Calculated properties

Ti2NbFe2Pd (space group I4/mmm) / GAM (remark: doubtful: the cells may be in different spin or electronic states, so their differences needn't come from the stated change) / alloy formation enthalpy from the P4/mmm parent compounds Ti3Fe2Pd and Nb3Fe2Pd: 21.96 meV/atom
Sr2CuRuO6 (space group Cm) / r2SCAN / Pugh ratio (K/G): 2.83 / compressional wave velocity: 5.96 km/s / transverse elastic wave velocity vt: 2.92 km/s / average sound speed v_avg: 3.28 km/s / θ_Debye: 428 K / minimum lattice contribution to the thermal conductivity: 1.3 W m-1 K-1
Ba2NiZn6 (space group P-3m1) / r2SCAN / number of electrons in occupied 5p states per Ba atom: 6.0 / centre of gravity of the occupied Ba 5p states with respect to the Fermi energy: -13.83 eV / number of electrons in occupied 3d states per Ni atom: 9.1 / centre of gravity of the occupied Ni 3d states with respect to the Fermi energy: -1.74 eV / number of electrons in occupied 3d states per Zn atom: 10 / centre of gravity of the occupied Zn 3d states with respect to the Fermi energy: -7.39 eV
Mg14NiSn (space group Amm2) / r2SCAN / unscreened plasma frequency: 4.43 eV / Fermi-surface rms average of vF: 6.72 ×10⁵ m/s / resistivity–mean free path product (ρλ): 18.1 ×10⁻¹⁶ Ω m² / smallest principal plasma frequency: 4.35 eV / maximum Drude plasma frequency: 4.49 eV / electrical resistivity times electron mean free path (ρ·λ) for transport along the best axis: 17.5 ×10⁻¹⁶ Ω m²
Th3N4 (space group R-3m) / MACE-MPA-0 (a learned potential that was trained on PBE), at its own relaxed structure and not DFT's / formation energy: -1.6 eV per atom [measured: formation enthalpy -309 kcal/mol, or -1.914 eV/atom (298 K)]
AgCuF6 (space group R-3), at 600 K / r2SCAN / phonon frequency below which 50% of the heat is carried for a grain size of 100 nm: 67 1/cm / phonon frequency below which 90% of the heat is carried for a grain size of 100 nm: 230 1/cm
Y3InTe6 (space group Cmc2_1) / r2SCAN+rVV10 / mean net atomic charge of Y from Bader analysis: 1.85 e / mean net atomic charge of In from Bader analysis: 0.81 e / mean net atomic charge of Te from Bader analysis: -1.06 e
ZnAl2O4 spinel (space group Fd-3m), In on Zn's site / r2SCAN with HSE06 band edges (remark: further charges may be stable) / number of singly occupied orbitals in the +1 charge state: 0.00 / number of singly occupied orbitals in the 0 charge state: 1
HfTi2Te6 (space group P-31m), biaxially strained by -3% in the (0001) plane / rVV10 / lowest zone-center optical phonon frequency (negative if imaginary): 68.80 1/cm
cubic perovskite BaSnO3, temperature: 300, grain: 20 / r2SCAN / c-axis κ_lat at 300 K from first-principles Boltzmann transport (r²SCAN): 8.71 W m-1 K-1 [measured: thermal conductivity 9.7 W/(m K) (cubic, ceramic, 298 K, about 95% dense, laser flash)]
Y4NiRh3 (space group Pmmm) / r2SCAN / nearest-neighbour bond length d(Y–Ni): 2.93 Å / nearest-neighbour bond length d(Y–Rh): 2.95 Å
GaIn3N3As (space group P3m1) / LDA / volume: 16 Å³/atom